With r2SCAN with HSE06 band edges, we obtain for the oxygen vacancy (VO) in tetragonal NbYO₄ (optimal growth conditions for forming the defect) (remark: further charges may be stable) a formation energy at the VBM for charge state +2 of -5.45 eV, a formation energy at the VBM for charge state +1 of -2.21 eV and a formation energy at the VBM for charge state 0 of 1.80 eV.
Calculations on N on O's site in La3InO6 (Cmc21) (site 4a at 0 0.47 0.73, in the growth that favours it most) with r2SCAN with HSE06 band edges (remark: further charges may be stable) yield a formation energy at the VBM for charge state +3 of -1.77 eV, a formation energy at the VBM for charge state +2 of -0.65 eV, a formation energy at the VBM for charge state +1 of 0.90 eV, a formation energy at the VBM for charge state 0 of 2.68 eV and a formation energy at the VBM for charge state -1 of 4.79 eV.
Calculations on hydrogen in an interstitial position (Hᵢ) in rutile TiO₂ (optimal growth conditions for forming the defect) with r2SCAN with HSE06 band edges (remark: further charges may be stable) yield a formation energy at the VBM for charge state +1 of -1.84 eV and a formation energy at the VBM for charge state 0 of 1.38 eV.
Calculations on an oxygen atom occupying an arsenic lattice site (OAs) in Ga₂SrAs₂ (P2/m) (defect on 2n (0.26, 0.5, 0.53), at its most favourable allowed chemical potentials) with r2SCAN with HSE06 band edges (remark: further charges may be stable) yield a formation energy at the VBM for charge state +1 of 1.95 eV, a formation energy at the VBM for charge state 0 of 2.13 eV, a formation energy at the VBM for charge state -1 of 2.54 eV and a formation energy at the VBM for charge state -3 of 3.49 eV.
With r2SCAN with HSE06 band edges, we obtain for the barium vacancy (VBa) in orthorhombic BaGe₂ (growth environment most conducive to this defect, lattice site 4c (0.01, 0.25, 0.19)) (remark: further charges may be stable) a formation energy at the VBM for charge state -2 of 2.79 eV.
With r2SCAN with HSE06 band edges, we obtain for the scandium self-interstitial (Scᵢ) in Sc₂C₃N₆ (R3̄c) (equilibrated with the crystal's decomposition phases) (remark: further charges may be stable) a formation energy at the VBM for charge state +3 of -5.53 eV, a formation energy at the VBM for charge state +2 of -2.82 eV, a formation energy at the VBM for charge state 0 of 3.76 eV, a formation energy at the VBM for charge state -1 of 7.48 eV and a formation energy at the VBM for charge state -2 of 11.70 eV.
Calculations on antisite magnesium on the mercury sublattice (MgHg) in Sn₂HgMgP₄ (I4̄) (optimal growth conditions for forming the defect) with r2SCAN+rVV10 with HSE06 band edges (remark: Its formation energy is below zero at every Fermi level, so either the crystal takes up this defect in bulk, or a competing phase that would limit it isn't listed) yield a formation energy at the VBM for charge state 0 of -0.38 eV.
With r2SCAN with HSE06 band edges, we obtain for the silicon vacancy (VSi) in BaSi₂O₂N₂ (Pbcn) (optimal growth conditions for forming the defect) a formation energy at the VBM for charge state -3 of 16.61 eV and a formation energy at the VBM for charge state -4 of 19.44 eV.
With r2SCAN with HSE06 band edges, we obtain for the nitrogen vacancy (Vac_N) in VCa₃N₃ (Cmcm) (8g site at (0.19, 0.62, 0.25), under growth conditions most favorable to the defect) a formation energy at the VBM for charge state +3 of 0.10 eV, a formation energy at the VBM for charge state +2 of -0.32 eV, a formation energy at the VBM for charge state +1 of -0.01 eV, a formation energy at the VBM for charge state 0 of 1.19 eV and a formation energy at the VBM for charge state -1 of 3.39 eV.
With r2SCAN with HSE06 band edges, we obtain for a fluorine atom occupying an oxygen lattice site (FO) in tialite (TiAl₂O₅) (8f (0, 0.04, 0.62), growth conditions giving the lowest defect formation energy) a formation energy at the VBM for charge state +1 of -3.28 eV and a formation energy at the VBM for charge state 0 of 0.54 eV.
Calculations on the nitrogen self-interstitial (Nᵢ) in WMg₃N₄ (Pmn2₁) (optimal growth conditions for forming the defect) with r2SCAN with HSE06 band edges (remark: further charges may be stable) yield a formation energy at the VBM for charge state +3 of 1.88 eV, a formation energy at the VBM for charge state +2 of 1.96 eV, a formation energy at the VBM for charge state +1 of 2.51 eV, a formation energy at the VBM for charge state 0 of 3.84 eV, a formation energy at the VBM for charge state -1 of 6.73 eV and a formation energy at the VBM for charge state -2 of 10.92 eV.
Calculations on Rb vacancy in Rb2Te3 (Pnma) (in the growth that favours it most) with r2SCAN+rVV10 with HSE06 band edges (remark: further charges may be stable) yield a formation energy at the VBM for charge state -1 of 1.27 eV.
Calculations on hydrogen in an interstitial position (Hᵢ) in W₂Li₂O₇ (P1̄) (optimal growth conditions for forming the defect) with r2SCAN with HSE06 band edges yield a formation energy at the VBM for charge state +1 of -2.51 eV, a formation energy at the VBM for charge state 0 of 1.24 eV and a formation energy at the VBM for charge state -1 of 5.93 eV.
Calculations on the tellurium vacancy (VTe) in Y₄GeTe₄ (C2/m) (4i site, fractional coordinates 0.4, 0, 0.6, growth regime where this defect forms most readily) with r2SCAN+rVV10 with HSE06 band edges (remark: further charges may be stable) yield a formation energy at the VBM for charge state +2 of 1.56 eV, a formation energy at the VBM for charge state +1 of 1.71 eV and a formation energy at the VBM for charge state 0 of 1.87 eV.
With r2SCAN+rVV10 with HSE06 band edges, we obtain for a bromine atom occupying a tellurium lattice site (BrTe) in InSiTe (R3̄m) (optimal growth conditions for forming the defect) (remark: further charges may be stable) a formation energy at the VBM for charge state +1 of 0.01 eV and a formation energy at the VBM for charge state -1 of 1.60 eV.
With r2SCAN+rVV10 with HSE06 band edges, we obtain for the sulfur vacancy (VS) in PtS₂ (R3̄m) (optimal growth conditions for forming the defect) (remark: further charges may be stable) a formation energy at the VBM for charge state 0 of 1.92 eV, a formation energy at the VBM for charge state -1 of 3.51 eV, a formation energy at the VBM for charge state -2 of 5.52 eV, a formation energy at the VBM for charge state -3 of 8.00 eV and a formation energy at the VBM for charge state -4 of 10.57 eV.
With r2SCAN with HSE06 band edges, we obtain for a magnesium atom occupying an yttrium lattice site (MgY) in double perovskite YBa₂SbO₆ (Fm3̄m) (optimal growth conditions for forming the defect) a formation energy at the VBM for charge state 0 of 0.98 eV and a formation energy at the VBM for charge state -1 of 1.82 eV.
Calculations on a nitrogen atom occupying an oxygen lattice site (NO) in Rb₂In₂Te₆O₁₆ (P1̄) (2i site, fractional coordinates 0.23, 0.57, 0.73, growth regime where this defect forms most readily) with r2SCAN with HSE06 band edges yield a formation energy at the VBM for charge state +3 of 0.81 eV, a formation energy at the VBM for charge state +2 of 1.46 eV, a formation energy at the VBM for charge state 0 of 3.90 eV and a formation energy at the VBM for charge state -1 of 5.30 eV.
Calculations on Sb on Sn's site in YSnF7 (P21/c) (in the growth that favours it most) with r2SCAN with HSE06 band edges yield a formation energy at the VBM for charge state +1 of -4.41 eV and a formation energy at the VBM for charge state -1 of 6.00 eV.
Calculations on a silicon atom occupying a gallium lattice site (SiGa) in AlGaSrS₄ (P4/nbm) (optimal growth conditions for forming the defect) with r2SCAN with HSE06 band edges (remark: further charges may be stable) yield a formation energy at the VBM for charge state +1 of -1.97 eV and a formation energy at the VBM for charge state -1 of 5.14 eV.
With r2SCAN with HSE06 band edges, we obtain for a chlorine atom occupying an oxygen lattice site (ClO) in UPbO₄ (Pbcm) (crystallographic site 8e at (0.3, 0.09, 0.58), synthesis conditions most favoring the defect) a formation energy at the VBM for charge state +1 of -0.23 eV and a formation energy at the VBM for charge state 0 of 1.45 eV.
Calculations on hydrogen in an interstitial position (Hᵢ) in ZnLaSbO (P4/nmm) (optimal growth conditions for forming the defect) with r2SCAN with HSE06 band edges yield a formation energy at the VBM for charge state +1 of 1.70 eV and a formation energy at the VBM for charge state -1 of 2.04 eV.
Calculations on a selenium atom occupying a phosphorus lattice site (SeP) in Ga₂CaP₂ (P6₃/mmc) (optimal growth conditions for forming the defect) with r2SCAN with HSE06 band edges (remark: further charges may be stable) yield a formation energy at the VBM for charge state +1 of 1.58 eV, a formation energy at the VBM for charge state 0 of 2.32 eV and a formation energy at the VBM for charge state -1 of 2.97 eV.
Calculations on a chlorine atom occupying an oxygen lattice site (ClO) in tuite (Ca₃P₂O₈) (Wyckoff site 18h, x = 0.16, y = 0.84, z = 0.57, growth conditions giving the lowest defect formation energy) with r2SCAN with HSE06 band edges yield a formation energy at the VBM for charge state +1 of 0.18 eV, a formation energy at the VBM for charge state 0 of 5.64 eV and a formation energy at the VBM for charge state -1 of 9.88 eV.
With r2SCAN with HSE06 band edges, we obtain for the aluminum vacancy (VAl) in AlGaCu₂O₄ (P3̄m1) (optimal growth conditions for forming the defect) a formation energy at the VBM for charge state -3 of 7.14 eV.
Calculations on O vacancy in BaPd(SO4)2 (C2/m) (site 8j at 0.0 0.26 0.31, in the growth that favours it most) with r2SCAN with HSE06 band edges (remark: further charges may be stable) yield a formation energy at the VBM for charge state 0 of 1.05 eV and a formation energy at the VBM for charge state -1 of 3.94 eV.
With r2SCAN+rVV10 with HSE06 band edges, we obtain for an antimony atom occupying a tellurium lattice site (SbTe) in rock-salt PbTe (Fm3̄m) (optimal growth conditions for forming the defect) a formation energy at the VBM for charge state +1 of 1.10 eV, a formation energy at the VBM for charge state 0 of 0.70 eV and a formation energy at the VBM for charge state -1 of 0.70 eV.
Calculations on the sulfur vacancy (VS) in MoWS₄ (P6̄m2) (2g site at (0, 0, 0.38), under growth conditions most favorable to the defect) with r2SCAN+rVV10 with HSE06 band edges yield a formation energy at the VBM for charge state 0 of 1.78 eV, a formation energy at the VBM for charge state -1 of 2.73 eV and a formation energy at the VBM for charge state -2 of 4.48 eV.
With r2SCAN with HSE06 band edges, we obtain for gold in an interstitial position (Auᵢ) in AlN (optimal growth conditions for forming the defect) (remark: further charges may be stable) a formation energy at the VBM for charge state +4 of 5.28 eV, a formation energy at the VBM for charge state +3 of 5.13 eV and a formation energy at the VBM for charge state -3 of 26.51 eV.
With r2SCAN with HSE06 band edges, we obtain for an aluminum atom occupying a silicon lattice site (AlSi) in MgNa₂Si₅O₁₂ clinopyroxene (Wyckoff position 2f (0.5, 0.85, 0.25), growth conditions most favorable for the defect) (remark: further charges may be stable) a formation energy at the VBM for charge state 0 of 0.90 eV and a formation energy at the VBM for charge state -1 of 2.46 eV.
Calculations on a nitrogen atom occupying an oxygen lattice site (NO) in HTeO₃ (Pna2₁) (4a position, fractional coordinates 0.23, 0.0, 0.68, equilibrated with the crystal's decomposition phases) with r2SCAN+rVV10 with HSE06 band edges yield a formation energy at the VBM for charge state +1 of 3.48 eV, a formation energy at the VBM for charge state 0 of 4.23 eV and a formation energy at the VBM for charge state -1 of 5.30 eV.
Calculations on antisite copper on the aluminum sublattice (CuAl) in AlHg₂CuS₄ (I4̄) (optimal growth conditions for forming the defect) with r2SCAN with HSE06 band edges yield a formation energy at the VBM for charge state -2 of 2.42 eV.